1. Zr2GaBi3 (#115): PET-OMat-S (machine-learned potential) volume of the conventional unit cell 149.8 Å³, number of atoms in the cell 6
2. TiCoSi (P-62m): r²SCAN unit cell volume (Z = 3) 114.5 Å³